r²SCAN+rVV10 predicts that C4H20MnN4Te2 (C2/c) has an energy above hull of 59 meV/atom, a cohesive energy of 3.65 eV/atom, a density of 2.37 g/cm³ and a formation energy with spin-orbit coupling of -0.251 eV/atom.

r²SCAN+rVV10 with HSE06 band edges gives P on As's site in GeSi2As3 (C2/m) (site 4i at 0.33 0 0.33, in the growth that favours it most) a formation energy with Fermi level at valence band top (charge 0) of -0.05 eV.

r²SCAN with HSE06 band edges gives the Cl(O) defect in ScYO3 (Ibca) (site 16f at 0.12 0.11 0.16, in the growth that favours it most) a formation energy with Fermi level at valence band top (charge +1) of -2.79 eV and a formation energy with Fermi level at valence band top (charge -1) of 7.09 eV.

r2SCAN predicts that CdThAs2O8 (I-4m2) has an electron mass (in the ab plane) of 0.44 m_e and an electron mass (along c) of 0.37 m_e.

r²SCAN+rVV10 shifted to the HSE06 gap gives PuNp2Na3Se6 (C2/m) a calculated onset above band gap of 0.19 eV, an onset of direct absorption at 10 per μm of 1.76 eV, a direct absorption at 589 nm of 12 per μm and an efficiency of an ideal solar cell 0.5 μm thick by direct absorption of 25.1 %.

r2SCAN predicts that ScO (Pmmn) has a bulk modulus of 135 GPa.

r2SCAN predicts that double perovskite TaLa2LiO6 has a field gradient Vzz (Li) of -0.038 ×10²¹ V/m², a field gradient's asymmetry (Li) of 0.55, a quadrupole coupling size (Li) of 0.036 MHz, a highest NQR line (Li) of 0.019 MHz, a field gradient Vzz (La) of -11.7 ×10²¹ V/m² and a field gradient's asymmetry (La) of 0.26.

r2SCAN gives SnNi5As (P4/mmm) a reflectance (450 nm) of 44 %, a reflectance (550 nm) of 57 %, a reflectance (633 nm) of 61 % and a reflectance (650 nm) of 61 %.